HSE06 run on Rb2UO4 (I4/mmm) finished: cell volume (Z = 2) = 265.9 Å³